Computed values

crystal  space group  method  result
SnPbS2  #99  rev-vdW-DF2  cell volume 101.7 Å³; number of formula units Z 1; volume per atom 25.43 Å³
wurtzite beryllium sulfide  #186  MACE-MPA-0 (machine-learned potential)  cell volume 58.72 Å³; number of atoms in the cell 4; volume per atom 14.68 Å³
AlInN2  #156  DFT-LDA  cell volume (4 atoms) 50.52 Å³; volume per atom 12.63 Å³
Co7La3B2  #12  r2SCAN meta-GGA  cell volume (Z = 2) 339.8 Å³
K2TlCuCl5  P4/mmm  r2SCAN+rVV10  cell volume 237.8 Å³; number of atoms in the cell 9
Ru2MoW3  #123  GGA-PBEsol  cell volume 89.91 Å³; number of formula units Z 1; volume per atom 14.98 Å³
Ir2Co  #164  SevenNet-0 (machine-learned potential)  cell volume 40.02 Å³; number of atoms in the cell 3
Au5Ta3  #123  GGA-PBEsol  cell volume 136.9 Å³; number of formula units Z 1
Ba2SiGeSe6  #5  r2SCAN meta-GGA  cell volume 594.0 Å³; number of formula units Z 2; volume per atom 29.70 Å³
Al2GaP3  #44  GGA-PBE  cell volume (12 atoms) 250.7 Å³
HfCuPb  Pnma  r2SCAN meta-GGA  cell volume 232.2 Å³; number of atoms in the cell 12; volume per atom 19.35 Å³
H2S  P42nm  rev-vdW-DF2  cell volume 86.71 Å³; number of formula units Z 2